Compound  Space group  Method  Remark  Magnetic moment per formula unit [μB]
CuPt2Ru2IrO12  Cmmm  r2SCAN meta-GGA  -  0.00
LiAgV2O4F4  P2/c  r2SCAN+rVV10  -  0.00
Zn3Al2SeS5  R3  HSE06 hybrid DFT  -  0.00
1T-zirconium ditelluride  -  r2SCAN+rVV10  -  0.00
LuFeCo  Imma  r2SCAN meta-GGA  -  3.23
chromium arsenide (CrAs)  P4/nmm  r2SCAN meta-GGA  the magnetic order is undecided  0.00
YbCu3Mn4O12  Im-3  r2SCAN+U  -  9.0
Y2SbO2  P-3m1  r2SCAN+rVV10  -  0.00
lanthanum titanium trioxide (LaTiO3)  P3m1  GGA-PBEsol  another spin order may be lower  1.00
CsRbSn2I6  P63/mmc  r2SCAN+rVV10  -  0.00
nickel beryllide (NiBe)  Pm-3m  r2SCAN meta-GGA  -  0.00
WC-type hafnium monosulfide  -  r2SCAN meta-GGA  -  0.00
Mg3ZnCr8F48  P-1  r2SCAN+U+rVV10  the magnetic order is undecided  8.00
Sc6Fe2Ga  Immm  r2SCAN meta-GGA  -  2.07
CaLa3Rh4O14  Pmma  r2SCAN meta-GGA  the magnetic order is undecided  0.00
NbCuAg  P-6m2  r2SCAN meta-GGA  -  0.00